{"formula": "Li₃Y₂PuS₆", "sg": "No. 12", "xc": "r2SCAN shifted to the HSE06 gap", "calculated onset above band gap [eV]": 0.50, "onset of direct absorption at 10 per μm [eV]": 4.08, "direct absorption at 589 nm [per μm]": 0.00, "efficiency of an ideal solar cell 0.5 μm thick by direct absorption [%]": 7.3}